First-principles data

| crystal | space group | functional | result |
|---|---|---|---|
| Sc4CON2 | P4/mmm | r²SCAN | conventional cell volume (Z = 1) 93.20 Å³; volume per atom 11.65 Å³ |
| ZrTa2C3 | Immm | PET-OMAD-S (machine-learned potential) | conventional cell volume 137.2 Å³; number of formula units Z 2 |
| Mo2PtCu | Pmm2 | SevenNet-0 (machine-learned potential) | conventional cell volume (4 atoms) 58.39 Å³ |
| Zn3CdTe4 | P-43m | GGA-PBEsol | conventional cell volume 236.1 Å³; number of atoms in the cell 8 |
| Ta2ReMn | Pmma | BEEF-vdW | conventional cell volume (8 atoms) 124.0 Å³ |
| WMo7N8 | P-6m2 | PET-OMat-S (machine-learned potential) | conventional cell volume 162.0 Å³; number of formula units Z 1 |
| CoNi2Si6 | Immm | optB86b-vdW | conventional cell volume 234.0 Å³; number of formula units Z 2; volume per atom 13.00 Å³ |
| Pb2LaNbO6 | Pmm2 | MACE-MPA-0 (machine-learned potential) | conventional cell volume 182.4 Å³; number of formula units Z 1; volume per atom 18.24 Å³ |
| Ga3PAs2 | Imm2 | GGA-PBEsol | conventional cell volume (12 atoms) 261.1 Å³; volume per atom 21.76 Å³ |
| W2Cr | I4/mmm | SevenNet-0 (machine-learned potential) | conventional cell volume (6 atoms) 89.20 Å³ |
| CsMg4Bi3 | P4/mmm | PET-MAD-S 1.6 (machine-learned potential) | conventional cell volume (Z = 1) 272.4 Å³ |
| ZrNi2Si2 | P4/nmm | r²SCAN | conventional cell volume 135.1 Å³; number of atoms in the cell 10; volume per atom 13.51 Å³ |